At the BEEF-vdW level, tetragonal Ta₂AuAl (P4/mmm) shows a unit cell volume of 68.82 Å³ and a number of formula units Z of 1.